With hybrid DFT (HSE06), we obtain for perovskite LaZrO2N an electronic permittivity of 5.78, a refractive index of 2.40, a birefringence of 0.185, a reflectance below the gap of 0.170 and an electronic polarisability of 10.3 Å³ per formula unit. Calculations on MgSnN (space group C2/m, no. 12) with r²SCAN+rVV10 yield a states at the Fermi level per eV per atom of its element (Sn 5s) of 0.073, a states at the Fermi level per eV per atom of its element (Sn 5p) of 0.31 and a states at the Fermi level per eV per atom of its element (N 2p) of 0.10. With DFT (r2SCAN), we obtain for the (001) surface of YbSn (space group P4/mmm, no. 123) (top layer Yb, then Sn and, on the other side, top layer Sn, then Yb) a mean surface energy of 1.44 J/m² and a mean tensile surface stress averaged over directions of 0.5 N/m. With DFT (r2SCAN), we obtain for Ca2In9Ga (space group P4/mmm, no. 123) a reflectance (450 nm) of 83 %, a reflectance (550 nm) of 86 %, a reflectance (633 nm) of 87 % and a reflectance (650 nm) of 87 %.